* PbZn4Se5 (I4/mmm): HSE06 (remark: doubtful: it includes the strain energy of another functional's geometry) formation energy -0.46 eV per atom
* monoclinic scandium platinum oxide (Sc6Pt2O) (P21/c): r2SCAN field gradient Vzz (O) -1.07 ×10²¹ V/m², field gradient's asymmetry (O) 0.23, quadrupole coupling size (O) 0.660 MHz, highest NQR line (O) 0.196 MHz
* monoclinic lead hexaselenohypodiphosphate (P21/c): AMSET without the carriers' screening of phonons (r²SCAN's bands fitted to HSE06's, with spin-orbit coupling) share of polar phonons in the pure crystal's scattering of holes at 600 K 97 %, ratio of the best axis's peak power factor with holes at 600 K by AMSET to the worst axis's at that doping 1.4, peak power factor with holes at 600 K by AMSET along the best axis 4.1 μW/(cm K²), conductivity with 10¹⁹ holes per cm³ at 600 K by AMSET 2 S/cm, mobility with 10¹⁹ holes per cm³ at 600 K by AMSET 1 cm²/(V s)
* rubidium gold copper telluride (Rb2AuCuTe2), thin film exposing the (100) face, film thickness ~8 Å, plane indexed on the ordered lattice: HISS (remark: doubtful) share of 589 nm light that the free film absorbs 0.001 %
* TiMn2GaC2 (P63/mmc): r2SCAN field gradient Vzz (C) 0.02 ×10²¹ V/m²
* Zr3Ni4Sb2As2 (I-42m), at 300 K: r2SCAN median free path (heat carriers) 47 nm, median speed (heat carriers) 2.8 km/s, median lifetime (heat carriers) 14 ps
* LiTaTeO6 (R3): r²SCAN+rVV10 shear modulus 110 GPa, Young's modulus 256 GPa
* cubic intermetallic NaSrZnBi (F-43m): SevenNet-0 (machine-learned potential) shear modulus (Hill average) 5.79 GPa, Young's modulus (Hill average) 16.12 GPa, elastic constant C11 29.59 GPa, elastic constant C12 22.86 GPa, elastic constant C44 8.32 GPa, Poisson's ratio (Hill average) 0.393